DFT results

According to DFT (r2SCAN), orthorhombic tungsten phosphide (uniaxial strain ∥ [100]: +1%) has a longest P–X distance (X = first-shell neighbor) of 2.838 angstrom and an avg. transverse strain εT of -0.276 %.